First-principles data

TaMoCN in P3m1
functional: r²SCAN
conventional cell volume: 42.48 Å³
number of atoms in the cell: 4

rock-salt YN in No. 225
functional: r²SCAN
conventional cell volume (8 atoms): 117.3 Å³
volume per atom: 14.67 Å³

Na2SrBe2F8 in R-3m
functional: HSE06
conventional cell volume (hexagonal axes): 457.4 Å³
number of atoms in the cell: 39

ZrRhNiCu in Pmmm
functional: HSEsol
conventional cell volume (Z = 1): 54.38 Å³

YSiBO5 in No. 152
functional: r²SCAN
conventional cell volume: 250.3 Å³
number of atoms in the cell: 24
volume per atom: 10.43 Å³

Nb-Zn compound NbZn2 in No. 227
functional: r²SCAN
conventional cell volume (24 atoms): 353.4 Å³

Ag5F4I in No. 87
functional: r²SCAN
conventional cell volume: 344.0 Å³
number of atoms in the cell: 20

Sc-Cu-Al compound ScCuAl4 in No. 123
functional: r²SCAN
conventional cell volume: 376.8 Å³
number of formula units Z: 4
volume per atom: 15.70 Å³

titanium tantalum nitride TiTaN2 in No. 123
functional: PBE
conventional cell volume (4 atoms): 40.87 Å³

rubidium titanium oxide Rb4TiO4 in No. 114
functional: r²SCAN
conventional cell volume: 382.1 Å³
number of formula units Z: 2

Ti-Fe-Pd compound Ti3Fe2Pd in No. 123
functional: HSE06
conventional cell volume (6 atoms): 81.49 Å³

Hg3GeF6 in No. 148
functional: rev-vdW-DF2
conventional cell volume (hexagonal axes): 519.3 Å³
number of atoms in the cell: 30

uranium tungsten boride UWB4 in No. 65
functional: PBEsol
conventional cell volume: 245.8 Å³
number of atoms in the cell: 24
volume per atom: 10.24 Å³

Li-Pt-Pd compound LiPt6Pd in No. 123
functional: PET-OMat-S (machine-learned potential)
conventional cell volume: 120.0 Å³
number of atoms in the cell: 8

In2GaP2Sb in I-4m2
functional: PBEsol
conventional cell volume (Z = 2): 314.9 Å³

Li2TiV2O6 in C2/m
functional: r2SCAN+U
conventional cell volume: 217.8 Å³
number of atoms in the cell: 22